| formula | symmetry | case | measured | functional | result |
|---|---|---|---|---|---|
| Sc2ZrSe4S | C2/m | - | - | r2SCAN+rVV10 | crystal density 4.56 g/cm³; decomposition energy (negative if stable) 38 meV/atom; E_coh 5.37 eV atom⁻¹ |
| monoclinic Pb7ZnI16 | Cm | no spin | - | rev-vdW-DF2 | crystal density 5.79 g/cm³ |
| trigonal BaTlPb | P3m1 | - | - | r2SCAN | crystal density 8.14 g/cm³; decomposition energy (negative if stable) 21 meV/atom; E_coh 2.87 eV atom⁻¹; density of states at the Fermi energy 0.43 per eV per atom |
| tetragonal KRaGaTe5 | I4/mcm | - | - | r2SCAN+rVV10 | crystal density 5.74 g/cm³; decomposition energy (negative if stable) 39 meV/atom; E_coh 3.17 eV atom⁻¹ |
| rhombohedral Ac2Rh3Zn | R-3m | - | - | r2SCAN | crystal density 11.33 g/cm³; decomposition energy (negative if stable) 55 meV/atom; E_coh 4.75 eV atom⁻¹; density of states at the Fermi energy 0.50 per eV per atom |
| orthorhombic In4AlB3Sb4As4 | Imm2 | - | - | PBE | crystal density 5.391 g/cm³; average nearest-neighbor distance 2.379 Å; unit-cell parameter a 8.027 Å; unit-cell edge length b 8.251 Å; lattice parameter c 12.14 Å; average bond length from Al to its 4 closest atoms 2.568 Å |
| rhombohedral La2Pt3Zn14 | R-3m | - | - | r2SCAN | crystal density 9.39 g/cm³; E_coh 2.88 eV atom⁻¹; density of states at the Fermi energy 0.38 per eV per atom |
| monoclinic NbI3 (niobium triiodide) | C2/m | - | - | r2SCAN+rVV10 | crystal density 5.40 g/cm³; decomposition energy (negative if stable) 40 meV/atom; E_coh 3.37 eV atom⁻¹ |
| Ce2Ti7N11 | C2/m | - | - | PBE | crystal density 5.91 g/cm³; decomposition energy (negative if stable) -4 meV/atom; E_coh 6.72 eV atom⁻¹; density of states at the Fermi energy 0.37 per eV per atom |
| tetragonal Er2RhPt | P4/mmm | - | - | r2SCAN | crystal density 13.31 g/cm³; decomposition energy (negative if stable) 42 meV/atom; density of states at the Fermi energy 0.45 per eV per atom |
| SeCl2 | C2 | - | - | r2SCAN+rVV10 | crystal density 3.07 g/cm³; E_coh 2.09 eV atom⁻¹ |
| monoclinic Cs2CoO3 | C2/m | - | - | r2SCAN | crystal density 4.72 g/cm³; decomposition energy (negative if stable) 33 meV/atom; E_coh 3.87 eV atom⁻¹ |
| Th2SiH3 | P-3m1 | - | - | r2SCAN | crystal density 8.66 g/cm³; decomposition energy (negative if stable) 42 meV/atom; E_coh 4.51 eV atom⁻¹; density of states at the Fermi energy 0.37 per eV per atom |
| cubic K2LiYH6 | Fm-3m | - | - | r2SCAN | crystal density 1.92 g/cm³; E_coh 2.51 eV atom⁻¹ |
| ZrRhSi | Pnma | - | - | r2SCAN | crystal density 7.69 g/cm³; E_coh 6.43 eV atom⁻¹; density of states at the Fermi energy 0.61 per eV per atom |
| rorisite (CaClF) | P4/nmm | - | - | r2SCAN+rVV10 | crystal density 3.12 g/cm³; decomposition energy (negative if stable) -44 meV/atom; E_coh 5.05 eV atom⁻¹ |
| monoclinic Na4Ni5O10 | C2/m | - | - | r2SCAN+U | crystal density 4.68 g/cm³; decomposition energy (negative if stable) 12 meV/atom |
| orthorhombic FeTiO3 (iron(II) titanate) | Pnc2 | - | FeTiO3 (ilmenite, R-3): density = 4.788 g/cm³ | r2SCAN+U | crystal density 4.91 g/cm³; decomposition energy (negative if stable) 83 meV/atom |
| 3R-silver chromite | - | - | density = 6.63 g/cm³ (delafossite type) | r2SCAN+U+rVV10 | crystal density 6.74 g/cm³; decomposition energy (negative if stable) -80 meV/atom |
| orthorhombic EuGaBS4 | I222 | - | - | r2SCAN | crystal density 4.07 g/cm³; decomposition energy (negative if stable) 39 meV/atom; E_coh 4.46 eV atom⁻¹ |
| monoclinic Li3Ni4O8 | C2/m | - | - | r2SCAN+U | crystal density 4.80 g/cm³ |
| orthorhombic S2Br | Pban | - | - | r2SCAN+D4 | crystal density 2.34 g/cm³ |
| rhombohedral SrEu(CO3)2 | R-3 | - | - | r2SCAN | crystal density 4.16 g/cm³; decomposition energy (negative if stable) 55 meV/atom; E_coh 6.00 eV atom⁻¹ |
| CrNiPt | Imm2 | - | - | r2SCAN | crystal density 13.03 g/cm³; decomposition energy (negative if stable) 104 meV/atom; E_coh 4.82 eV atom⁻¹; density of states at the Fermi energy 0.90 per eV per atom |
| cubic ThUC3 | I213 | - | - | PBE | crystal density 11.70 g/cm³; decomposition energy (negative if stable) 57 meV/atom; E_coh 7.39 eV atom⁻¹; density of states at the Fermi energy 0.86 per eV per atom |
| trigonal Re2B | P-3m1 | - | - | r2SCANh | crystal density 17.78 g/cm³ |
| orthorhombic La2NBr2F | Ibam | - | - | r2SCAN | crystal density 5.84 g/cm³; decomposition energy (negative if stable) -60 meV/atom; E_coh 5.45 eV atom⁻¹ |
| hexagonal NaSnSb | P63mc | - | - | optB88-vdW | crystal density 4.40 g/cm³; density of states at the Fermi energy 0.14 per eV per atom |
| tetragonal YCu2Si2 | I4/mmm | - | - | r2SCAN | crystal density 5.80 g/cm³; E_coh 4.88 eV atom⁻¹; density of states at the Fermi energy 0.23 per eV per atom |
| CsThBrCl4 | Pnma | - | - | r2SCAN | crystal density 3.62 g/cm³; decomposition energy (negative if stable) 16 meV/atom; E_coh 4.28 eV atom⁻¹ |
| PtInSn | F-43m | - | - | r2SCAN | crystal density 10.72 g/cm³; E_coh 4.34 eV atom⁻¹; density of states at the Fermi energy 0.30 per eV per atom |
| monoclinic AgSbS2 (silver antimony sulfide) | P21/m | - | AgSbS2 (miargyrite, C2/c): density = 5.25 g/cm³ | r2SCAN+rVV10 | crystal density 5.55 g/cm³; E_coh 3.24 eV atom⁻¹ |